First-principles data

amorphous Te₀.₇Sb₀.₁₈Si₀.₀₇Se₀.₀₅ was studied in r²SCAN+rVV10 (remark: a learned potential made the glass; its conductivities tend to be high), where its Cahill-Pohl minimum thermal conductivity at 300 K equals 0.23 W/(m K), its Cahill-Pohl minimum thermal conductivity at high temperature equals 0.23 W/(m K), its longitudinal speed of sound equals 2.17 km/s and its transverse speed of sound equals 1.15 km/s. Cs₂H₃AsSeO₈ (P1̄) was studied in DFT-r2SCAN, where its formation energy equals -1.34 eV/atom. Rb₄In₂S₅ (P1̄) was studied in r²SCAN+rVV10 shifted to the HSE06 gap, where its onset of direct absorption at 1 per μm equals 3.39 eV, its theoretical onset above band gap equals 0.23 eV, its onset of direct absorption at 10 per μm equals 4.11 eV, its direct absorption at 589 nm equals 0.00 per μm and its efficiency of an ideal solar cell 0.5 μm thick by direct absorption equals 2.1 %. Within DFT-r2SCAN, InRhVO6 (Pmmn) is found to have a density of 5.54 g/cm³, an energy above competing phases of 51 meV/atom, a cohesive energy of 5.07 eV/atom and a states at Fermi level of 0.10 per eV per atom. Within DFT-HSE06, SrInGaF₆ (P312) is found to have a theoretical band gap of 4.79 eV. Within r²SCAN+rVV10, Ba7Bi4O (C2/m) is found to have an energy above hull of 110 meV/atom, a cohesive energy of 3.77 eV/atom, a density of 5.74 g/cm³ and a formation energy with spin-orbit coupling of -1.377 eV/atom. mozartite CaMnSiO₄(OH) was studied in r²SCAN+U and HSE06, where its elastic constant (C11) equals 208 GPa, its elastic constant (C12) equals 46.5 GPa, its elastic constant (C13) equals 84.2 GPa, its elastic constant (C22) equals 178 GPa, its elastic constant (C23) equals 89.6 GPa and its elastic constant (C33) equals 227 GPa. LiWP₂O₇ (P2₁) was studied in DFT-HSE06, where its sizes of the largest moments within atomic spheres (W) equals 1.50 μB. ordered ZnGa₂.₅Al₂.₅ (C2/m) was studied in DFT-r2SCAN, where its field gradient Vzz (Zn) equals -4.50 ×10²¹ V/m², its field gradient's asymmetry (Zn) equals 0.35, its quadrupole coupling size (Zn) equals 13.3 MHz and its highest NQR line (Zn) equals 3.89 MHz. Ti₃Fe₈Ge (R3m) was studied in DFT-r2SCAN, where its magnetic moment equals 1.27 μB/atom. Within DFT-PBEsol, Cu3Au-type Cu₃Pt is found to have a bulk modulus of 203 GPa. N-type carriers in La₃AgSiS₇ (P6₃) was studied in r²SCAN+SOC, where its Seebeck coefficient at 300 K (doping 1e+18 per cm³) equals -570 μV/K, its Seebeck coefficient at 300 K (doping 1e+19 per cm³) equals -372 μV/K and its Seebeck coefficient at 300 K (doping 1e+20 per cm³) equals -178 μV/K. Within r²SCAN+U, Ni9O10 (P-1) is found to have an electron mass (at 18° from the normal to the ac plane) of 1.2 m_e and an electron mass (at 8° from a) of 5.4 m_e. BaIn₄Te₇ (P4/mbm) was studied in r²SCAN+rVV10, where its magnetic moment equals 0.00 μB/atom. The 119Sn Mössbauer spectrum of AgAu4Sn (C2/m) was studied in DFT-r2SCAN, where its isomer shift against CaSnO3 or SnO2 (Sn) equals 2.23 mm/s, its quadrupole splitting (Sn) equals 0.22 mm/s, its field gradient Vzz (Sn) equals -2.70 ×10²¹ V/m² and its field gradient's asymmetry (Sn) equals 0.13. AgMnBr4 (P21/c) was studied in r²SCAN+rVV10, where its barrier to sliding equals 2.05 meV/Å² and its barrier to sliding, at the harder gap if there are two equals 2.05 meV/Å². Within GW (G0W0 from HSE06), Hg3CdTe4 (P-43m) is found to have a theoretical band gap of 0.43 eV. Measurements on CaY2S4 (Yb3S4 type, Pnma) find a density of 3.48 g/cm³ (low-temperature modification, X-ray). CaY₂S₄ (I4̄m2) was studied in r²SCAN+rVV10, where its density equals 3.41 g/cm³ and its cohesive energy equals 5.58 eV/atom. Ag₂GeTeS₂ (Imm2) was studied in r²SCAN and r²SCAN+rVV10, where its electronic permittivity equals 9.28, its ionic permittivity equals 2.93, its refractive index equals 3.05, its birefringence equals 0.434, its reflectance below the gap equals 0.256 and its electronic polarisability equals 26.1 Å³ per formula unit. a film of zinc telluride (110) on zinc tin antimonide (110) was studied in r²SCAN+rVV10 (remark: not checked against measurements), where its valence offset (film less substrate) equals -0.68 eV and its conduction offset (film less substrate) equals 0.85 eV. NdMnO3 (Pnma) was studied in r²SCAN+U, where its mean phonon frequency (Nd) equals 138 cm-1, its mean phonon frequency (Mn) equals 285 cm-1 and its mean phonon frequency (O) equals 397 cm-1. Within r²SCAN+rVV10, 4H-SnSe₂ is found to have a rms displacement at 298 K (Sn, c) of 0.146 Å, a rms displacement at 298 K (Sn, perpendicular to c) of 0.087 Å, a rms displacement at 298 K (Se, c) of 0.124 Å and a rms displacement at 298 K (Se, perpendicular to c) of 0.101 Å. Within DFT-r2SCAN, YPdIn₆ (P4/mmm) is found to have an absorption of a small sphere in water (400 to 700 nm) of 10 μm²/μm³ and an absorption of a small sphere in water (700 to 1350 nm) of 3.9 μm²/μm³. Within DFT-r2SCAN, CaPd2Bi (Pmmn) is found to have a unscreened plasma energy of free electrons of 4.02 eV, a least unscreened plasma energy over polarisations of 2.95 eV, a lowest plasmon of 11.34 eV, a plasmonic quality −ε1/ε2 at 633 nm of 0.04, a sunlight absorbed by an opaque piece of 48 % and a daylight through a 10 nm film of 31 %. Ca₃Co₂O₇ (Cc) was studied in DFT-HSE06, where its theoretical least direct gap equals 1.34 eV. Within r²SCAN+rVV10 with HSE06 band edges, F-43m CdTe(110) on F-43m AlP(110) is found to have a valence offset (film less substrate) of 0.303 eV and a conduction offset (film less substrate) of -0.671 eV. CrTi₃Te₆ (R3̄) was studied in r²SCAN+SOC, where its magnetic anisotropy constant equals -3.86 MJ/m³, its magnetic anisotropy energy equals -1.6 meV per magnetic atom and its spin magnetisation equals 0.27 T. C₈H₆N₂O₂Te₄ (P1̄) (at 2 GPa) was studied in HSE06+D3(BJ), where its volume equals 12.3 Å³/atom. ZrBrCl (P21/m) was studied in rVV10, where its lowest optical phonon at the zone centre (negative if imaginary) equals 103.9 cm⁻¹. Within DFT-r2SCAN, Ti₄Mn₂Si₅ (Ibam) is found to have a mean Bader basin volume (Ti) of 10.3 Å³, a mean Bader basin volume (Mn) of 11.6 Å³ and a mean Bader basin volume (Si) of 17.5 Å³. SrCrSeO₆ (C2) was studied in DFT-r2SCAN, where its electron mass (at 19° from the normal to the bc plane) equals 11 m_e and its electron mass (at 19° from c) equals 35 m_e. Within DFT-r2SCAN, ordered In₀.₅Al₀.₅N (Pna2₁) is found to have a largest shear thickness coupling k2 of 5.6 %, a largest clamped film e31f of 0.99 C/m² and a largest harvesting figure of 9.6 GPa.